Computed values

Crystal  Symmetry  System  Method  Remark  Result
InCuTeS  R3m  negative charge carriers (e⁻)  r2SCAN + spin-orbit coupling  The undoped crystal's own electrons and holes change the coefficient by 10 μV/K or more up to 10²⁰ per cm³ at 300 K, up to 10²¹ at 600 K and up to 10²¹ at 900 K, and the second set's often at heavier doping and lower temperature too. Those values hang on the overlap, and on giving electrons and holes the same relaxation time. r2SCAN can close a real gap. HSE06 gives these bands no gap  Seebeck coefficient S at T = 600 K and doping concentration 1e+18 cm⁻³ -30 μV K⁻¹; Seebeck coefficient S at T = 600 K and doping concentration 1e+19 cm⁻³ -30 μV K⁻¹; Seebeck coefficient S at T = 600 K and doping concentration 1e+20 cm⁻³ -33 μV K⁻¹; Seebeck coefficient S at T = 600 K and doping concentration 1e+21 cm⁻³ -54 μV K⁻¹
Cu2ZnGeTe3S  Cm  holes  r2SCAN + spin-orbit coupling  The undoped crystal's own electrons and holes change the coefficient by 10 μV/K or more up to 10¹⁹ per cm³ at 300 K, up to 10²⁰ at 600 K and up to 10²⁰ at 900 K, and the second set's often at heavier doping and lower temperature too. Those values, of which some even have their sign reversed, hang on the overlap, and on giving electrons and holes the same relaxation time. r2SCAN can close a real gap. HSE06 gives these bands a gap of 0.41 eV  Seebeck coefficient S at T = 600 K and doping concentration 1e+18 cm⁻³ -7 μV K⁻¹; Seebeck coefficient S at T = 600 K and doping concentration 1e+19 cm⁻³ 16 μV K⁻¹; Seebeck coefficient S at T = 600 K and doping concentration 1e+20 cm⁻³ 129 μV K⁻¹; Seebeck coefficient S at T = 600 K and doping concentration 1e+21 cm⁻³ 95 μV K⁻¹
In4Se3S  P63mc  negative charge carriers (e⁻)  r2SCAN + spin-orbit coupling  -  Seebeck coefficient S at T = 600 K and doping concentration 1e+18 cm⁻³ -342 μV K⁻¹; Seebeck coefficient S at T = 600 K and doping concentration 1e+19 cm⁻³ -158 μV K⁻¹; Seebeck coefficient S at T = 600 K and doping concentration 1e+20 cm⁻³ -49 μV K⁻¹
ilmenite-type VCuO3  R-3  holes in the valence band  HSE06 + spin-orbit coupling  -  Seebeck coefficient S at T = 600 K and doping concentration 1e+18 cm⁻³ 874 μV K⁻¹; Seebeck coefficient S at T = 600 K and doping concentration 1e+19 cm⁻³ 676 μV K⁻¹; Seebeck coefficient S at T = 600 K and doping concentration 1e+20 cm⁻³ 478 μV K⁻¹; Seebeck coefficient S at T = 600 K and doping concentration 1e+21 cm⁻³ 278 μV K⁻¹
AlCuSiSe4  I-4  holes in the valence band  r2SCAN + spin-orbit coupling  -  Seebeck coefficient S at T = 600 K and doping concentration 1e+18 cm⁻³ 811 μV K⁻¹; Seebeck coefficient S at T = 600 K and doping concentration 1e+19 cm⁻³ 612 μV K⁻¹; Seebeck coefficient S at T = 600 K and doping concentration 1e+20 cm⁻³ 414 μV K⁻¹; Seebeck coefficient S at T = 600 K and doping concentration 1e+21 cm⁻³ 214 μV K⁻¹
SnCaS2  P21/m  negative charge carriers (e⁻)  HSE06 + spin-orbit coupling  -  Seebeck coefficient S at T = 600 K and doping concentration 1e+18 cm⁻³ -415 μV K⁻¹; Seebeck coefficient S at T = 600 K and doping concentration 1e+19 cm⁻³ -227 μV K⁻¹; Seebeck coefficient S at T = 600 K and doping concentration 1e+20 cm⁻³ -90 μV K⁻¹
Ca2BO3Cl  P21/c  negative charge carriers (e⁻)  r2SCAN + spin-orbit coupling  -  Seebeck coefficient S at T = 600 K and doping concentration 1e+18 cm⁻³ -497 μV K⁻¹; Seebeck coefficient S at T = 600 K and doping concentration 1e+19 cm⁻³ -301 μV K⁻¹; Seebeck coefficient S at T = 600 K and doping concentration 1e+20 cm⁻³ -127 μV K⁻¹; Seebeck coefficient S at T = 600 K and doping concentration 1e+21 cm⁻³ -60 μV K⁻¹
stibnite Sb2S3  -  negative charge carriers (e⁻)  r2SCAN + spin-orbit coupling  -  Seebeck coefficient S at T = 600 K and doping concentration 1e+18 cm⁻³ -607 μV K⁻¹; Seebeck coefficient S at T = 600 K and doping concentration 1e+19 cm⁻³ -409 μV K⁻¹; Seebeck coefficient S at T = 600 K and doping concentration 1e+20 cm⁻³ -214 μV K⁻¹; Seebeck coefficient S at T = 600 K and doping concentration 1e+21 cm⁻³ -50 μV K⁻¹
Cd2TeS  R3m  holes  r2SCAN + spin-orbit coupling  The undoped crystal's own electrons and holes change the coefficient by 10 μV/K or more up to 10¹⁹ per cm³ at 600 K and up to 10¹⁹ at 900 K, and the second set's often at heavier doping and lower temperature too. Those values, of which some even have their sign reversed, hang on the gap, and on giving electrons and holes the same relaxation time. r2SCAN usually makes a gap too narrow. HSE06 gives these bands a gap of 0.59 eV  Seebeck coefficient S at T = 600 K and doping concentration 1e+18 cm⁻³ 21 μV K⁻¹; Seebeck coefficient S at T = 600 K and doping concentration 1e+19 cm⁻³ 283 μV K⁻¹; Seebeck coefficient S at T = 600 K and doping concentration 1e+20 cm⁻³ 140 μV K⁻¹; Seebeck coefficient S at T = 600 K and doping concentration 1e+21 cm⁻³ 44 μV K⁻¹
AlAgGe2O6  C2/c  holes in the valence band  HSE06 + spin-orbit coupling  -  Seebeck coefficient S at T = 600 K and doping concentration 1e+18 cm⁻³ 726 μV K⁻¹; Seebeck coefficient S at T = 600 K and doping concentration 1e+19 cm⁻³ 527 μV K⁻¹; Seebeck coefficient S at T = 600 K and doping concentration 1e+20 cm⁻³ 330 μV K⁻¹; Seebeck coefficient S at T = 600 K and doping concentration 1e+21 cm⁻³ 136 μV K⁻¹
BiAgCa  P63/mmc  negative charge carriers (e⁻)  r2SCAN + spin-orbit coupling  The undoped crystal's own electrons and holes change the coefficient by 10 μV/K or more up to 10²⁰ per cm³ at 300 K, up to 10²¹ at 600 K and up to 10²¹ at 900 K, and the second set's often at heavier doping and lower temperature too. Those values hang on the overlap, and on giving electrons and holes the same relaxation time. r2SCAN can close a real gap. HSE06 gives these bands no gap  Seebeck coefficient S at T = 600 K and doping concentration 1e+18 cm⁻³ -60 μV K⁻¹; Seebeck coefficient S at T = 600 K and doping concentration 1e+19 cm⁻³ -61 μV K⁻¹; Seebeck coefficient S at T = 600 K and doping concentration 1e+20 cm⁻³ -65 μV K⁻¹; Seebeck coefficient S at T = 600 K and doping concentration 1e+21 cm⁻³ -58 μV K⁻¹
TaHfLaO6  P-31c  holes in the valence band  HSE06 + spin-orbit coupling  -  Seebeck coefficient S at T = 600 K and doping concentration 1e+18 cm⁻³ 775 μV K⁻¹; Seebeck coefficient S at T = 600 K and doping concentration 1e+19 cm⁻³ 577 μV K⁻¹; Seebeck coefficient S at T = 600 K and doping concentration 1e+20 cm⁻³ 379 μV K⁻¹; Seebeck coefficient S at T = 600 K and doping concentration 1e+21 cm⁻³ 185 μV K⁻¹